| Crystal | Space group | Case | Functional | Result | expt. |
|---|---|---|---|---|---|
| beta-FeB | Pnma | double counting: fixed, kelvin: 600 | r2SCAN+DMFT at 600 K with a fixed double counting, paramagnetic | PM-state E_gap (DMFT) 0.0 eV; largest PM-state long-lived site magnetic moment along one axis calculated with DMFT 0.79 μB | FeB (Pnma): band gap 0 eV (a metal, no gap) |
| Co2CrAl | Fm-3m | j: 0.3, double counting: fixed, bands: r2scan, kelvin: 600 | r2SCAN+DMFT at 600 K with J = 0.3 eV and a fixed double counting, paramagnetic | PM-state E_gap (DMFT) 0.0 eV; largest PM-state long-lived site magnetic moment along one axis calculated with DMFT 0.52 μB; largest unscreened (instantaneous) local moment along one axis within DMFT 1.78 μB | Co2CrAl (L2_1, Fm-3m): band gap 0 eV (metallic, no gap) |
| LaCoSi | P4/nmm | double counting: fixed, kelvin: 600 | PBEsol+DMFT at 600 K with a fixed double counting, paramagnetic | PM-state E_gap (DMFT) 0.0 eV; ratio of the DMFT effective mass to the band mass 1.60; DMFT electronic specific heat coefficient per formula unit 11.5 mJ/(mol K²); largest PM-state long-lived site magnetic moment along one axis calculated with DMFT 0.30 μB; largest unscreened (instantaneous) local moment along one axis within DMFT 1.43 μB | - |
| MoMnC | P2/m | - | r2SCAN+DMFT at 600 K with a fixed double counting, paramagnetic | PM-state E_gap (DMFT) 0.0 eV; equal-time local moment from DMFT 2.56 μB; local magnetic moment at long times in dynamical mean-field theory 1.69 μB | - |
| Mn2Ir | Cmcm | double counting: fixed, kelvin: 600 | r2SCAN+DMFT at 600 K with a fixed double counting, paramagnetic | PM-state E_gap (DMFT) 0.0 eV; largest unscreened (instantaneous) local moment along one axis within DMFT 3.30 μB | - |
| MgMnGe | P-62m | double counting: fixed, bands: r2scan, kelvin: 600 | r2SCAN+DMFT at 600 K with a fixed double counting, paramagnetic | PM-state E_gap (DMFT) 0.0 eV; largest PM-state long-lived site magnetic moment along one axis calculated with DMFT 3.15 μB; largest unscreened (instantaneous) local moment along one axis within DMFT 3.38 μB | - |
| CoGa4Al | I4/mcm | - | r2SCAN+DMFT at 600 K with a fixed double counting, paramagnetic | PM-state E_gap (DMFT) 0.0 eV; ratio of the DMFT effective mass to the band mass 1.09; DMFT electronic specific heat coefficient per formula unit 6.2 mJ/(mol K²); largest unscreened (instantaneous) local moment along one axis within DMFT 1.34 μB; largest PM-state long-lived site magnetic moment along one axis calculated with DMFT 0.08 μB | - |
| Mn2FeB2 | P4/mbm | double counting: fixed, bands: r2scan, kelvin: 300 | r2SCAN+DMFT at 300 K with a fixed double counting, paramagnetic | PM-state E_gap (DMFT) 0.0 eV; largest PM-state long-lived site magnetic moment along one axis calculated with DMFT 0.82 μB; largest unscreened (instantaneous) local moment along one axis within DMFT 2.09 μB | - |
| Fe3Co4Si | I4/mmm | - | r2SCAN+DMFT at 600 K with a fixed double counting, paramagnetic | PM-state E_gap (DMFT) 0.0 eV; equal-time local moment from DMFT 2.7 μB; local magnetic moment at long times in dynamical mean-field theory 2.45 μB | - |
| YFeAl2 | Cmcm | double counting: fixed, bands: pbesol, kelvin: 600 | PBEsol+DMFT at 600 K with a fixed double counting, paramagnetic | PM-state E_gap (DMFT) 0.0 eV; ratio of the DMFT effective mass to the band mass 1.80; DMFT electronic specific heat coefficient per formula unit 21.4 mJ/(mol K²); largest PM-state long-lived site magnetic moment along one axis calculated with DMFT 1.01 μB; largest unscreened (instantaneous) local moment along one axis within DMFT 1.96 μB | - |
| Li2NiN | P-3m1 | double counting: fixed, bands: pbesol, kelvin: 600 | PBEsol+DMFT at 600 K with a fixed double counting, paramagnetic | PM-state E_gap (DMFT) 0.0 eV; ratio of the DMFT effective mass to the band mass 1.73; DMFT electronic specific heat coefficient per formula unit 5.8 mJ/(mol K²); largest PM-state long-lived site magnetic moment along one axis calculated with DMFT 0.25 μB; largest unscreened (instantaneous) local moment along one axis within DMFT 1.09 μB | - |
| Y4Ni3Sn4 | R3 | double counting: fixed, kelvin: 600 | PBEsol+DMFT at 600 K with a fixed double counting, paramagnetic | PM-state E_gap (DMFT) 0.0 eV; ratio of the DMFT effective mass to the band mass 1.12; DMFT electronic specific heat coefficient per formula unit 17.2 mJ/(mol K²); largest PM-state long-lived site magnetic moment along one axis calculated with DMFT 0.10 μB; largest unscreened (instantaneous) local moment along one axis within DMFT 1.00 μB | - |
| Fe5Pt2 | R-3m | j: 0.95, double counting: fixed, bands: r2scan, kelvin: 600 | r2SCAN+DMFT at 600 K with J = 0.95 eV and a fixed double counting, paramagnetic | PM-state E_gap (DMFT) 0.0 eV; largest PM-state long-lived site magnetic moment along one axis calculated with DMFT 2.65 μB; largest unscreened (instantaneous) local moment along one axis within DMFT 2.84 μB | - |
| Hf3TiN2 | Amm2 | - | PBEsol+DMFT at 600 K with a fixed double counting, paramagnetic | PM-state E_gap (DMFT) 0.0 eV; ratio of the DMFT effective mass to the band mass 1.10; DMFT electronic specific heat coefficient per formula unit 6.9 mJ/(mol K²); equal-time local moment from DMFT 1.556 μB; local magnetic moment at long times in dynamical mean-field theory 0.10 μB | - |
| Ti5NbC5 | Cm | double counting: fixed, bands: pbesol, kelvin: 600 | PBEsol+DMFT at 600 K with a fixed double counting, paramagnetic | PM-state E_gap (DMFT) 0.0 eV; ratio of the DMFT effective mass to the band mass 1.10; DMFT electronic specific heat coefficient per formula unit 9.7 mJ/(mol K²); largest PM-state long-lived site magnetic moment along one axis calculated with DMFT 0.05 μB; largest unscreened (instantaneous) local moment along one axis within DMFT 1.65 μB | - |
| TiW3 | Fm-3m | - | r2SCAN+DMFT at 600 K with a fixed double counting, paramagnetic | PM-state E_gap (DMFT) 0.0 eV; ratio of the DMFT effective mass to the band mass 1.04 | - |
| Mn11Si9N20 | I-4 | double counting: fixed, bands: r2scan, kelvin: 600 | r2SCAN+DMFT at 600 K with a fixed double counting, paramagnetic | PM-state E_gap (DMFT) 0.0 eV; largest PM-state long-lived site magnetic moment along one axis calculated with DMFT 4.51 μB; largest unscreened (instantaneous) local moment along one axis within DMFT 4.56 μB | - |
| MnFe4N5 | I-4 | j: 1.1, double counting: following, bands: r2scan, kelvin: 600 | r2SCAN+DMFT at 600 K with J = 1.1 eV, paramagnetic | PM-state E_gap (DMFT) 0.0 eV | - |
| ScNiP | Pnma | - | PBEsol+DMFT at 600 K with a fixed double counting, paramagnetic | PM-state E_gap (DMFT) 0.0 eV; ratio of the DMFT effective mass to the band mass 1.12; DMFT electronic specific heat coefficient per formula unit 0.4 mJ/(mol K²); largest unscreened (instantaneous) local moment along one axis within DMFT 0.98 μB; largest PM-state long-lived site magnetic moment along one axis calculated with DMFT 0.00 μB | - |
| NbMnSi | P-62m | double counting: fixed, bands: r2scan, kelvin: 600 | r2SCAN+DMFT at 600 K with a fixed double counting, paramagnetic | PM-state E_gap (DMFT) 0.0 eV; largest PM-state long-lived site magnetic moment along one axis calculated with DMFT 0.75 μB; largest unscreened (instantaneous) local moment along one axis within DMFT 2.05 μB | - |
| ordered MnSb0.5As0.5 | P-6m2 | double counting: fixed, bands: r2scan, kelvin: 600 | r2SCAN+DMFT at 600 K with a fixed double counting, paramagnetic | PM-state E_gap (DMFT) 0.0 eV; largest PM-state long-lived site magnetic moment along one axis calculated with DMFT 3.30 μB; largest unscreened (instantaneous) local moment along one axis within DMFT 3.52 μB | - |
| MnCu4In | P63mc | - | r2SCAN+DMFT at 600 K with a fixed double counting, paramagnetic | PM-state E_gap (DMFT) 0.0 eV; largest unscreened (instantaneous) local moment along one axis within DMFT 3.82 μB; largest PM-state long-lived site magnetic moment along one axis calculated with DMFT 3.71 μB | - |
| Nb6Mn6BeSi3As2 | P321 | - | r2SCAN+DMFT at 600 K with a fixed double counting, paramagnetic | PM-state E_gap (DMFT) 0.0 eV; largest unscreened (instantaneous) local moment along one axis within DMFT 2.23 μB; largest PM-state long-lived site magnetic moment along one axis calculated with DMFT 0.99 μB | - |
| Mn6AlGe | P4/mmm | - | r2SCAN+DMFT at 600 K with a fixed double counting, paramagnetic | PM-state E_gap (DMFT) 0.0 eV; largest unscreened (instantaneous) local moment along one axis within DMFT 3.25 μB; largest PM-state long-lived site magnetic moment along one axis calculated with DMFT 2.91 μB | - |
| ZrNb3Mn4Si4 | Pm | double counting: fixed, bands: r2scan, kelvin: 600 | r2SCAN+DMFT at 600 K with a fixed double counting, paramagnetic | PM-state E_gap (DMFT) 0.0 eV; largest PM-state long-lived site magnetic moment along one axis calculated with DMFT 1.79 μB; largest unscreened (instantaneous) local moment along one axis within DMFT 2.52 μB | - |
| Y2Fe2GaGe3 | Amm2 | double counting: fixed, bands: r2scan, kelvin: 600 | r2SCAN+DMFT at 600 K with a fixed double counting, paramagnetic | PM-state E_gap (DMFT) 0.0 eV; largest PM-state long-lived site magnetic moment along one axis calculated with DMFT 1.39 μB; largest unscreened (instantaneous) local moment along one axis within DMFT 2.16 μB | - |
| YCr2SiC | Cmcm | double counting: fixed, bands: pbesol, kelvin: 600 | PBEsol+DMFT at 600 K with a fixed double counting, paramagnetic | PM-state E_gap (DMFT) 0.0 eV; ratio of the DMFT effective mass to the band mass 1.60; DMFT electronic specific heat coefficient per formula unit 17.6 mJ/(mol K²); largest PM-state long-lived site magnetic moment along one axis calculated with DMFT 0.70 μB; largest unscreened (instantaneous) local moment along one axis within DMFT 2.12 μB | - |
| L10 NiCu | - | u: 4.0, double counting: fixed, bands: r2scan, kelvin: 600 | r2SCAN+DMFT at 600 K with U = 4 eV and a fixed double counting, paramagnetic | PM-state E_gap (DMFT) 0.0 eV; ratio of the DMFT effective mass to the band mass 1.21; DMFT electronic specific heat coefficient per formula unit 4.0 mJ/(mol K²); largest PM-state long-lived site magnetic moment along one axis calculated with DMFT 0.13 μB; largest unscreened (instantaneous) local moment along one axis within DMFT 0.95 μB | - |
| KFe2GeN | Cmcm | - | r2SCAN+DMFT at 600 K with a fixed double counting, paramagnetic | PM-state E_gap (DMFT) 0.0 eV; largest unscreened (instantaneous) local moment along one axis within DMFT 2.14 μB; largest PM-state long-lived site magnetic moment along one axis calculated with DMFT 1.18 μB | - |
| AlTi3S6 | P-1 | double counting: fixed, bands: pbesol, kelvin: 600 | PBEsol+DMFT at 600 K with a fixed double counting, paramagnetic | PM-state E_gap (DMFT) 0.0 eV; ratio of the DMFT effective mass to the band mass 1.43; DMFT electronic specific heat coefficient per formula unit 28.2 mJ/(mol K²); largest PM-state long-lived site magnetic moment along one axis calculated with DMFT 0.41 μB; largest unscreened (instantaneous) local moment along one axis within DMFT 1.56 μB | - |
| ZrCrAs | P-62m | - | r2SCAN+DMFT at 600 K with a fixed double counting, paramagnetic | PM-state E_gap (DMFT) 0.0 eV; local magnetic moment at long times in dynamical mean-field theory 1.51 μB | - |
| Cr3AlC2 | P6_3/mmc | double counting: fixed, bands: r2scan, kelvin: 600 | r2SCAN+DMFT at 600 K with a fixed double counting, paramagnetic | PM-state E_gap (DMFT) 0.0 eV; largest PM-state long-lived site magnetic moment along one axis calculated with DMFT 0.64 μB; largest unscreened (instantaneous) local moment along one axis within DMFT 2.03 μB | - |